Calculations on trigonal Cd4S2SeTe [P3m1] with Stillinger-Weber (force field) yield a cell volume of 220.9 Å³ and a number of formula units Z of 1. With GGA-PBEsol, we obtain for tetragonal ZnLi3Ir8Ge4 [I4/mmm] a cell volume of 417.7 Å³ and a number of atoms in the cell of 32. With r²SCAN+D4, we obtain for kyawthuite (BiSbO4) [C2/c] a cell volume (Z = 4) of 310.8 Å³. Calculations on rhombohedral Au4YCa2Ba [R-3m] with r²SCAN yield a cell volume (hexagonal axes, 24 atoms) of 626.6 Å³. With PET-OMAD-S (machine-learned potential), we obtain for orthorhombic CuLuSrS3 [Cmcm] a cell volume (Z = 4) of 489.4 Å³ and a volume per atom of 20.39 Å³. Calculations on monoclinic Tl4H2SeSBr2 [Pm] with MACE-MPA-0 (machine-learned potential) yield a cell volume of 300.8 Å³ and a number of formula units Z of 1. Calculations on rhombohedral MoB3 [R-3m] with vdW-DF3-opt2 yield a cell volume (hexagonal axes, 24 atoms) of 219.1 Å³. With DFT-LDA, we obtain for orthorhombic W2Nb3Ta3 [Pmmm] a cell volume of 133.6 Å³ and a number of formula units Z of 1. Calculations on θ-Al2O3 [C2/m] with PET-MAD-S 1.6 (machine-learned potential) yield a cell volume (Z = 4) of 187.3 Å³ and a volume per atom of 9.363 Å³. With r²SCAN+rVV10, we obtain for tetragonal Bi2Ba3O6 [I4/mmm] a cell volume of 418.9 Å³, a number of atoms in the cell of 22 and a volume per atom of 19.04 Å³. With r²SCAN, we obtain for tetragonal PtLa2O5 [I4/mcm] a cell volume of 516.8 Å³ and a number of formula units Z of 4. Calculations on trigonal Cd12Ag21Cs4 [P-3] with r²SCAN+rVV10 yield a cell volume of 1000 Å³ and a number of formula units Z of 1.